Q: What does G₀W₀@HSE06 with spin-orbit coupling give for cubic In4Sb3As (#215)?
A: The E_inv (G0W0, negative for inverted bands) is 0.05 eV, the class margin from G₀W₀ quasiparticle energies is 0.05 eV and the lasting inversion energy E_inv at the G_0W_0 level is 0.05 eV.

Task: estimate the G₀W₀@HSE06 with spin-orbit coupling result for HfPdGe (P63mc).
Answer: E_inv (G0W0, negative for inverted bands) -0.53 eV, class margin from G₀W₀ quasiparticle energies 0.53 eV and lasting inversion energy E_inv at the G_0W_0 level 0.00 eV